{"formula": "TaRuSb", "sg": "F-43m", "case": "electrons", "xc": "r²SCAN with spin–orbit coupling", "remark": "The undoped crystal's own electrons and holes change the coefficient by 10 μV/K or more up to 10¹⁸ per cm³ at 900 K, and the second set's often at heavier doping and lower temperature too. Those values hang on the gap, and on giving electrons and holes the same relaxation time. HSE06 gives these bands a gap of 1.27 eV", "Seebeck coefficient at 300 K (doping 1e+18 per cm³) [μV/K]": -449, "Seebeck coefficient at 300 K (doping 1e+19 per cm³) [μV/K]": -256, "Seebeck coefficient at 300 K (doping 1e+20 per cm³) [μV/K]": -95, "Seebeck coefficient at 300 K (doping 1e+21 per cm³) [μV/K]": -38}